Computed values

compound; symmetry; method; result
cesium tetrachlorocuprate (Cs2CuCl4); Pnma; vdW-DF-cx; "unit cell volume 892.9 Å³; number of formula units Z 4; volume per atom 31.89 Å³"
LaCuGaGe2; I-4m2; r²SCAN; "volume of the unit cell 194.8 Å³; number of atoms in the cell 10"
Mn2Co4GeSi; P4/mmm; r²SCAN; "cell volume 89.36 Å³; number of atoms in the cell 8"
yttrium monocarbide (YC); P6_3/mmc; SevenNet-l3i5 (machine-learned potential); "unit cell volume 67.30 Å³; number of formula units Z 2"
Ta2TiMo9; Immm; EAM (force field); "unit cell volume (24 atoms) 385.9 Å³; volume per atom 16.08 Å³"
TaAu5; P4/mmm; r2SCAN+SOC; "unit-cell volume 104.0 Å³; number of formula units Z 1"
Mg3InSc4Ni2; Amm2; HSE12s; "cell volume V 400.4 Å³; number of atoms in the cell 20; volume per atom 20.02 Å³"
platinum disulfide (PtS2); P-3m1; PET-OMat-S+D3(BJ) (machine-learned potential); "cell volume V 51.74 Å³; number of formula units Z 1; volume per atom 17.25 Å³"
BaZrBi; I4/mmm; r2SCAN+rVV10; "volume of the conventional unit cell (Z = 4) 403.6 Å³; volume per atom 33.63 Å³"
delafossite LaCuO2; R-3m; SCAN+rVV10; volume of the unit cell (hexagonal axes, Z = 3) 214.1 Å³
NbMo2SiC4; P3m1; LAK; "cell volume V 100.7 Å³; number of formula units Z 1; volume per atom 12.59 Å³"
V3Cr2W7; Immm; BEEF-vdW; "cell volume V (24 atoms) 352.9 Å³; volume per atom 14.70 Å³"